Simulation summary

According to HSE06, magnesium in an interstitial position in a-GaO (atomic ratio Ga:O = 40:60) (remark: this method failed its lab check; a learned potential made the glass; the carrier often lies away from the defect; often metastable) has a standard deviation of the (+2/0) charge transition level above the VBM across sites of 0.19 eV.
According to HSE06, Si on Ta's site in amorphous Ta2O5 (remark: this method failed its lab check; a learned potential made the glass; the carrier often lies away from the defect) has a standard deviation of the (0/-1) charge transition level above the VBM across sites of 0.32 eV, a standard deviation of the (-1/-2) charge transition level above the VBM across sites of 0.20 eV, a standard deviation of the (-2/-3) charge transition level above the VBM across sites of 0.35 eV and a standard deviation of the (-1/-3) charge transition level above the VBM across sites of 0.26 eV.
According to HSE06, La on Hf's site in amorphous HfO2 (remark: this method failed its lab check; a learned potential made the glass; the carrier often lies away from the defect) has a standard deviation of the (0/-1) charge transition level above the VBM across sites of 0.11 eV.
According to HSE06, a nitrogen-on-oxygen substitution in a-NbO (atomic ratio Nb:O = 28.6:71.4) (remark: this method failed its lab check; a learned potential made the glass) has a standard deviation of the (+1/0) charge transition level above the VBM across sites of 0.36 eV, a standard deviation of the (0/-1) charge transition level above the VBM across sites of 0.19 eV and a standard deviation of the (+1/-1) charge transition level above the VBM across sites of 0.26 eV.